DFT results

1. Y2OsB6 (Pbam): r²SCAN electrons per atom (filled shells, Y 4d) 2.0, band centre from the Fermi level (filled shells, Y 4d) -4.16 eV, electrons per atom (filled shells, Os 5d) 6.7, band centre from the Fermi level (filled shells, Os 5d) -3.64 eV, electrons per atom (filled shells, B 2p) 2.5, band centre from the Fermi level (filled shells, B 2p) -4.59 eV
2. yttrium substitution for nickel at the type B interface between NiSi$_{2}$(111) and Si(111), impurity sheet density 1.95×10¹⁴ cm⁻²: HSE06 (remark: another sort of site lies lower; a lone dopant may differ; an idealized interface; the same calculation in r2SCAN failed its lab check) segregation energy (from the interior of NiSi2) -2.83 eV, shift of the electron barrier (doped less clean) -0.81 eV
3. Cmm2 V2MoO8(010) on P42/mmc PtS(100): r2SCAN+rVV10 work of separation 1.24 J/m², shortest distance across 2.01 Å
4. face-centered cubic Pd(100)/rhombohedral Ca$_{2}$PI(10$\bar{1}$4) interface: r2SCAN+rVV10 with HSE06 band edges (remark: this method failed a lab check: a barrier's change between two metals on one substrate) electron barrier 0.819 eV, hole barrier 1.51 eV
5. K$_{2}$CdVCl$_{6}$ (Fm$\bar{3}$m): r2SCAN+U+rVV10 mean electron effective mass 0.71 electron masses
6. Ba$_{3}$LaBiS$_{6}$ (R$\bar{3}$c): r2SCAN+rVV10 electrons per atom (filled shells, Ba 5p) 6.0, band centre from the valence band top (filled shells, Ba 5p) -12.40 eV, electrons per atom (filled shells, La 5d) 1.8, electrons per atom (filled shells, La 4f) 0.2, band centre from the valence band top (filled shells, La 4f) -1.46 eV, electrons per atom (filled shells, Bi 6s) 1.9
7. Hf$_{2}$Zr$_{4}$Ga$_{3}$O$_{3}$ (P1): HSE06 volume 15.7 Å³ per atom
8. BaV$_{2}$O$_{6}$ (C2/m): r²SCAN energy above hull 72 meV/atom, cohesive energy 5.93 eV/atom, density 3.68 g/cm³
9. Ca$_{3}$Mg$_{7}$Zn$_{2}$ (R$\bar{3}$m): r²SCAN volume 25.4 Å³ per atom
10. hexagonal ZnO(0001)A on a cubic Si(111) substrate, lattice match 2: r2SCAN+rVV10 with dielectric-dependent hybrid r2SCAN band edges (remark: this method missed its lab check) conduction offset (film less substrate) 0.60 eV
11. Ca$_{2}$Mn$_{3}$O$_{8}$ (C2/m): r2SCAN (on a learned potential's structures, which DFT didn't relax again where its forces were small, with any size correction from that potential's own relaxations) (remark: here with no correction for the supercell's size) migration barrier for interstitial Cu along the easiest path 0.683 eV
12. Sc$_{4}$SiSb (C2/c): r²SCAN sizes of spin moments (with spin-orbit coupling, Sc) 0.35 μB, net spin moment (with spin-orbit coupling) 2.58 μB per formula unit
13. La$_{3}$Ni (Pnma): r²SCAN formation energy -0.17 eV per atom [experiment: formation enthalpy = -52.1 kJ/mol]
14. KSnH (P2$_{1}$/m): PBEsol volume 26.3 Å³ per atom
15. In$_{4}$IBr$_{3}$ (Cmmm): r2SCAN+rVV10 mean electron effective mass 0.30 electron masses
16. Ir3AlSi3 (P41212), (103) surface: r²SCAN surface energy 1.78 J/m²
17. BaIrAsF (P4/nmm): r²SCAN mean Bader charge (Ba) 1.52 e, mean Bader charge (Ir) -0.45 e, mean Bader charge (As) -0.22 e, mean Bader charge (F) -0.85 e
18. La$_{3}$PSe$_{2}$ (Immm): r²SCAN density 5.94 g/cm³, energy above competing phases 5 meV/atom, cohesive energy 5.55 eV/atom, states at Fermi level 0.44 per eV per atom
19. PdTe2 (P-3m1): r²SCAN superconducting temperature at other mu star (0.10) 1.9 K, superconducting temperature at other mu star (0.16) 0.71 K
20. Sr4N2S (Cmcm): r²SCAN mean electron effective mass 0.36 electron masses
21. Cu$_{2}$SiS$_{3}$ (Cmc2$_{1}$), H$_\text{i}$ defect, in the growth limit that most favours this defect: r2SCAN with HSE06 band edges formation energy with Fermi level in mid gap 1.59 eV
22. LaPd6B (R-3m): r²SCAN mean Bader charge (La) 1.66 e, mean Bader charge (Pd) -0.34 e, mean Bader charge (B) 0.37 e
23. HoBi2O4Cl (P4/mmm), at 300 K: r²SCAN cubic forces at classical thermal displacements percent of harmonic 15, four phonon percent of heat carrying phonons scattering 8, tunnelling percent of conductivity 3
24. BaPdAu (P$\bar{6}$m2): r²SCAN interband ε2 (3 eV) 9.9, interband ε2 (5 eV) 4.7